1. MnPtZn2 (I4/mmm): r2SCAN magnetic moment per atom 0.00 Bohr magnetons per atom
2. TlOs(SO4)2 (C2/m, no. 12): r2SCAN m*h,a 6.1 m_e, hole mass along the b-axis 8.7 m_e
3. LiTi3O4 (I4/mmm, no. 139): r2SCAN V/N 9.2 Å³/atom
4. B33 HfNi (Cmcm): r2SCAN one-dimensional rms displacement of Hf atoms at 298 K 0.076 Å, one-dimensional rms displacement of Ni atoms at 298 K 0.084 Å
5. YBiO3 (R3c, no. 161), free holes: r2SCAN + spin-orbit coupling Seebeck coefficient at 900 K and a carrier concentration of 1e+18 cm⁻³ 846 uV/K, Seebeck coefficient at 900 K and a carrier concentration of 1e+19 cm⁻³ 647 uV/K, Seebeck coefficient at 900 K and a carrier concentration of 1e+20 cm⁻³ 449 uV/K, Seebeck coefficient at 900 K and a carrier concentration of 1e+21 cm⁻³ 251 uV/K
6. Li4AgCl5 (P3m1, no. 156): r2SCAN energy above the hull (EAH) 16 meV atom⁻¹, atomization energy per atom 3.34 eV atom⁻¹, ρ_calc 2.40 g/cm^3
7. Rb2AgF5 (P4/mmm, no. 123): r2SCAN (remark: without LO-TO splitting) highest phonon wavenumber at q = 0 (without LO–TO splitting) 561 cm^-1
8. sapphire (Al2O3), Ge_Al-Mg_Al pair: HSE06 metastable E(0/1−) - E_VBM 6.47 eV, metastable E_CBM - E(0/1−) 1.63 eV, metastable E(1−/2−) - E_VBM 5.70 eV, metastable E_CBM - E(1−/2−) 2.41 eV
9. Y2Co5B4 (Fmmm): r2SCAN (remark: metallic, and in good metals electrons carry most of the heat) bulk modulus divided by modulus of rigidity 1.78, longitudinal sound velocity vL 6.95 km/s, vt 3.94 km/s, average sound velocity 4.38 km/s, Debye temperature TD 583 K, minimum lattice thermal conductivity 1.6 W/mK
10. La2ZrO5 (Pnma, no. 62): PBEsol ρ_calc 6.09 g/cm^3, formation energy ΔEcp relative to the most competing phases 17 meV atom⁻¹
11. CsKRbLaI6 (R3, no. 146): PBEsol V/N 52.5 Å³/atom
12. LiCeBr5 (C2/c, no. 15): HSE06 calculated minimum direct band gap 2.27 eV, calculated fundamental gap including spin–orbit effects 2.12 eV, calculated minimum direct band gap with spin-orbit coupling 2.12 eV
13. Fd-3m MgAl2O4(100) on R-3m Cs2O(10-14): r2SCAN+rVV10 minimum atom–atom distance between film and substrate 1.71 Å
14. Y2CoOs3Si4 (P-4m2, no. 115), neutral Vac_Y, yttrium-rich environment: r2SCAN formation energy 5.13 eV
15. NiPd5Cu4 (P4/mmm, no. 123): r2SCAN Fermi-level density of states 0.46 per eV per atom
16. MnPtPd2 (P4/mmm, no. 123): LDA bulk modulus K 225 GPa